Computed values

HSE06 with spin-orbit coupling, on the junction's k-mesh predicts that AlSiP (R3m) has a calculated SOC-included band gap of the junction's host crystal of 1.73 eV.